r²SCAN+rVV10 gives C₁₁H₁₄ClNO₂ (P2₁, monoclinic) a N 2p PDOS per atom integrated over occupied states of 3.6, a centroid of the occupied N 2p PDOS (E_VBM = 0) of -4.71 eV, a Cl 3p PDOS per atom integrated over occupied states of 5.1 and a centroid of the occupied Cl 3p PDOS (E_VBM = 0) of -2.93 eV. r²SCAN+rVV10 gives C₁₂H₁₂CuN₂O₈ (P1̄, triclinic) a N 2p PDOS per atom integrated over occupied states of 3.6, a centroid of the occupied N 2p PDOS (E_VBM = 0) of -5.24 eV, a H 1s PDOS per atom integrated over occupied states of 0.5, a centroid of the occupied H 1s PDOS (E_VBM = 0) of -6.80 eV, a Cu 3d PDOS per atom integrated over occupied states of 9.2 and a centroid of the occupied Cu 3d PDOS (E_VBM = 0) of -2.16 eV. r²SCAN+rVV10 predicts that potassium beryllium zirconium chloride (K₈BeZr₆Cl₂₀) (Fm3̄m, cubic) has a K 3p PDOS per atom integrated over occupied states of 6.0, a centroid of the occupied K 3p PDOS (E_VBM = 0) of -14.11 eV, a Zr 4d PDOS per atom integrated over occupied states of 2.8, a centroid of the occupied Zr 4d PDOS (E_VBM = 0) of -2.50 eV, a Cl 3p PDOS per atom integrated over occupied states of 5.5 and a centroid of the occupied Cl 3p PDOS (E_VBM = 0) of -4.40 eV. r2SCAN meta-GGA predicts that LaCuZnIn (F-43m) has a Zn 3d PDOS per atom integrated over occupied states of 9.9, a Zn 3d-band center vs. E_F (occupied states) of -7.76 eV, an In 5s PDOS per atom integrated over occupied states of 1.2, an In 5s-band center vs. E_F (occupied states) of -5.96 eV, an In 5p PDOS per atom integrated over occupied states of 2.6 and an In 5p-band center vs. E_F (occupied states) of -2.47 eV. r2SCAN meta-GGA predicts that yttrium nickel palladium carbide (Y₂NiPdC) (P4/mmm, tetragonal) has an Y 4d PDOS per atom integrated over occupied states of 2.0, an Y 4d-band center vs. E_F (occupied states) of -2.54 eV, a Ni 3d PDOS per atom integrated over occupied states of 8.7, a Ni 3d-band center vs. E_F (occupied states) of -2.51 eV, a Pd 4d PDOS per atom integrated over occupied states of 9.4 and a Pd 4d-band center vs. E_F (occupied states) of -3.08 eV. r²SCAN+rVV10 predicts that C12H23Al2NO (P-1) has a N 2p PDOS per atom integrated over occupied states of 4.2, a centroid of the occupied N 2p PDOS (E_VBM = 0) of -4.87 eV, a H 1s PDOS per atom integrated over occupied states of 0.8, a centroid of the occupied H 1s PDOS (E_VBM = 0) of -5.70 eV, an Al 3p PDOS per atom integrated over occupied states of 1.1 and a centroid of the occupied Al 3p PDOS (E_VBM = 0) of -3.63 eV. r²SCAN+U predicts that CsMn₂O₁₈P₆ (P1̄, triclinic) has a Cs 5p PDOS per atom integrated over occupied states of 6.0, a centroid of the occupied Cs 5p PDOS (E_VBM = 0) of -7.49 eV, a Mn 3d PDOS per atom integrated over occupied states of 5.0, a centroid of the occupied Mn 3d PDOS (E_VBM = 0) of -3.19 eV, a P 3p PDOS per atom integrated over occupied states of 1.0 and a centroid of the occupied P 3p PDOS (E_VBM = 0) of -6.87 eV. r2SCAN meta-GGA predicts that Sr2Pd6InSi (C2/m) has a Si 3p PDOS per atom integrated over occupied states of 2.8 and a Si 3p-band center vs. E_F (occupied states) of -3.63 eV.